{"compound": "tetragonal terbium cobalt germanide (TbCo2Ge2)", "space_group": "I4/mmm, No. 139", "method": "DFT-PBE", "unit cell volume [Å³]": 159.3, "number of formula units Z": 2}
{"compound": "rhombohedral Al5NAs2Bi2", "space_group": "R3m, No. 160", "method": "DFT-HSE06", "conventional cell volume (hexagonal axes) [Å³]": 704.2, "number of formula units Z": 3}
{"compound": "Ga2S3", "space_group": "R-3c", "method": "CHGNet 0.3.0 (machine-learned potential)", "unit-cell volume (hexagonal axes, 30 atoms) [Å³]": 575.5}
{"compound": "orthorhombic rubidium platinum oxide (Rb3PtO2)", "space_group": "Pnnm, No. 58", "method": "r2SCAN+rVV10", "volume of the unit cell (Z = 2) [Å³]": 293.0}
{"compound": "rhombohedral MgB2HfO6", "space_group": "R-3, No. 148", "method": "DFT-PBE", "unit-cell volume (hexagonal axes, Z = 3) [Å³]": 304.0}
{"compound": "trigonal CaPt(PO4)2", "space_group": "P-3, No. 147", "method": "DFT-r2SCAN", "volume of the unit cell (12 atoms) [Å³]": 138.5}
{"compound": "La2CeIr9", "space_group": "R3m", "method": "PET-OMat-S (machine-learned potential)", "cell volume (hexagonal axes) [Å³]": 667.3, "number of atoms in the cell": 36, "volume per atom [Å³]": 18.54}
{"compound": "orthorhombic nitinol (TiNi)", "space_group": "Pnma, No. 62", "method": "r2SCAN+rVV10", "unit cell volume (Z = 4) [Å³]": 105.8}
{"compound": "cubic indium gallium antimonide (In3GaSb4)", "space_group": "Pm-3m, No. 221", "method": "DFT-PBEsol", "cell volume V [Å³]": 212.1, "number of formula units Z": 1, "volume per atom [Å³]": 26.52}
{"compound": "W2RuIrO8", "space_group": "Cmm2", "method": "AM05", "unit-cell volume (24 atoms) [Å³]": 260.9}
{"compound": "cubic BaSrScTaO6", "space_group": "F-43m, No. 216", "method": "DFT-r2SCAN", "cell volume V [Å³]": 549.8, "number of atoms in the cell": 40, "volume per atom [Å³]": 13.74}
{"compound": "monoclinic indium gallium arsenide (InGaAs2)", "space_group": "Cm, No. 8", "method": "DFT-PBEsol", "cell volume [Å³]": 407.2, "number of formula units Z": 4}